[r²SCAN] Sc2Au2Zn3 [C2/m]: unit cell volume (Z = 2) = 246.4 Å³